## AlCuTa (space group Imma)
EAM (force field) results
remark: doubtful: it relaxed to a cell whose proportions differ from the given one's by over 8%
volume of the unit cell (Z = 4): 182.6 Å³

## GaSbSSe₃ (space group P1)
r2SCAN meta-GGA results
unit-cell volume: 175.6 Å³
number of formula units Z: 1

## NbTi₂Sb (space group P4/mmm)
N12 results
volume of the conventional unit cell (4 atoms): 69.65 Å³
volume per atom: 17.41 Å³

## strontianite (strontium carbonate)
HSE06 hybrid DFT results
conventional cell volume: 262.4 Å³
number of atoms in the cell: 20

## Rh₉TaPu₂ (space group P3̄m1)
PET-OMat-S (machine-learned potential) results
unit-cell volume (Z = 1): 188.6 Å³

## HgSiSbAs (space group I212121)
PET-MAD-S 1.6 (machine-learned potential) results
cell volume V (16 atoms): 434.9 Å³

## Ni₃La₂Si (space group Fmmm)
r2SCAN meta-GGA results
unit-cell volume (48 atoms): 949.9 Å³

## Pt₂Sr₃Sb₂I (space group R3̄m)
r2SCAN+rVV10 results
conventional cell volume (hexagonal axes): 718.3 Å³
number of formula units Z: 3
volume per atom: 29.93 Å³